Computed values

MS-B86bl predicts that VFe (Pm-3m) (remark: doubtful) has a cell volume (2 atoms) of 24.21 Å³ and a volume per atom of 12.11 Å³.
r2SCAN+rVV10 gives ZrV2S5 (P21/m) a cell volume (Z = 4) of 620.5 Å³.
MACE-MPA-0 (machine-learned potential) gives Pb3HfZr2O9 (Cmmm) a cell volume (30 atoms) of 443.3 Å³.
optB88-vdW predicts that HfMoN2 (P-6m2) has a cell volume of 43.45 Å³ and a number of formula units Z of 1.
PBE+rVV10L predicts that Sn (Fm-3m) has a cell volume (4 atoms) of 110.0 Å³ and a volume per atom of 27.51 Å³.
GGA-PBE gives Pb2TaTiO6 (Fm-3m) a cell volume of 525.8 Å³ and a number of atoms in the cell of 40.
HISS+SOC gives MoPtZn (P4mm) a cell volume of 87.73 Å³ and a number of atoms in the cell of 6.
r2SCAN meta-GGA predicts that BaSr3CaTe5 (Cm) has a cell volume of 757.4 Å³ and a number of formula units Z of 2.
MACE-MPA-0 (machine-learned potential) gives BaSr2CaZr2Ti2O12 (R3m) a cell volume (hexagonal axes) of 826.3 Å³ and a number of formula units Z of 3.
HSE06+D3 predicts that palladium cobaltate delafossite has a cell volume (hexagonal axes) of 119.2 Å³ and a number of atoms in the cell of 12.
r2SCAN meta-GGA gives Hg3V2O6 (P21/c) a cell volume of 345.8 Å³ and a number of formula units Z of 2.
r2SCAN meta-GGA gives zinc oxide (ZnO) (P63mc) a cell volume of 236.0 Å³ and a number of atoms in the cell of 20.
r2SCAN meta-GGA predicts that BeHg3SeTe3 (Amm2) has a cell volume (16 atoms) of 488.1 Å³.
PBEsol+D3(BJ)+SOC gives SrLu2S2H4 (I4/mmm) a cell volume of 243.6 Å³ and a number of atoms in the cell of 18.
r2SCAN meta-GGA predicts that GeSi2N4 (R-3) has a cell volume (hexagonal axes) of 1386 Å³, a number of atoms in the cell of 126 and a volume per atom of 11.00 Å³.
PET-OMat-S (machine-learned potential) gives Ag2HgSnSe2Te2 (C2) a cell volume of 510.7 Å³ and a number of formula units Z of 2.
GAM predicts that Sc2GeTe4 (Fd-3m) has a cell volume (Z = 8) of 1915 Å³.
GGA-PBEsol predicts that Al4BiAs2 (P1) has a cell volume of 314.9 Å³ and a number of atoms in the cell of 14.
HSEsol predicts that Cs2PbF6 (P-62m) has a cell volume of 154.1 Å³, a number of atoms in the cell of 9 and a volume per atom of 17.12 Å³.
r2SCAN meta-GGA predicts that MgTiNb (P4/nmm) has a cell volume (6 atoms) of 115.4 Å³.
GGA-PBEsol gives hafnium titanate (HfTiO4) (P21/m) a cell volume of 220.4 Å³ and a number of atoms in the cell of 12.
MACE-MPA-0 (machine-learned potential) predicts that WAl2 (I4/mmm) has a cell volume (Z = 2) of 89.73 Å³ and a volume per atom of 14.95 Å³.
SevenNet-0 (machine-learned potential) gives AuAlO3 (C2/c) a cell volume (20 atoms) of 231.7 Å³.
r2SCAN+D3(BJ)-ATM gives Cs2BrClF4 (P2/m) a cell volume (8 atoms) of 211.9 Å³.